First-principles data

1. CaIn2N2 in R-3m: r²SCAN formation energy -0.49 eV per atom